Simulation summary

compound; space group; system; theory; remark; result
Bi2O2Se; I4/mmm; holes; PBEsol on HSE06 bands + SOC; "The mobility isn't shown to be converged with the carriers' mesh of wavevectors; Its two meshes differ by a factor of 1.5 or more, so the mobility and what follows from it may be far off; The power factor isn't converged with the carriers' mesh of wavevectors"; "effective density of states (300 K) 20 ×10¹⁹ per cm³; modelled thermopower at 300 K for a carrier density of 1 × 10¹⁸ cm⁻³ 590 μV K⁻¹; PF_max (model, 300 K) 11 μW/(cm K²); high-frequency dielectric constant 10.9; phonon cutoff energy 62 meV"
PbS; Pnma; electrons; PBEsol on HSE06 bands + SOC; -; "effective density of states (300 K) 0.99 ×10¹⁹ per cm³; modelled thermopower at 300 K for a carrier density of 1 × 10¹⁸ cm⁻³ -390 μV K⁻¹; PF_max (model, 300 K) 7.9 μW/(cm K²); high-frequency dielectric constant 11.9; static dielectric constant ε0 50.5; phonon cutoff energy 31 meV"